At the DFT-r2SCAN level, monoclinic SnGaPt6Ba2 in C2/m shows a resistivity × MFP, worst axis of 51.9 ×10⁻¹⁶ Ω m².
At the DFT-r2SCAN level, Co2NiSi in I-4m2 shows a resistivity × MFP, worst axis of 9.60 ×10⁻¹⁶ Ω m² and a transport spin polarization of 64 %.